* Ag1 Cu1 Ge1 Hg1 Te4 [P1]: PET-OMat-S (machine-learned potential) unit-cell volume 756.4 Å³, number of atoms in the cell 24